First-principles data

Y2BiO2 in I4/mmm / r2SCAN meta-GGA / lowest plasma energy ħω_p over all polarisations: 0.27 eV / middle principal plasma frequency normalised by the highest: 1 / solar absorptance of a flat surface: 46 % / visible light transmission (VLT) at 10 nm film thickness: 95 % / negative of the ratio of the real to the imaginary part of the permittivity at 633 nm: 0.00 / reflectivity R(λ = 633 nm): 65 %
LuCu in Pm3̄m, wavelength: 555, thickness: 10 / DFT (PBEsol) / lowest plasma energy ħω_p over all polarisations: 5.52 eV / middle principal plasma frequency normalised by the highest: 1 / reflectivity R(λ = 555 nm): 43 % / negative of the ratio of the real to the imaginary part of the permittivity at 555 nm: 0.22 / CIE L*: 73 / redness (a*): 11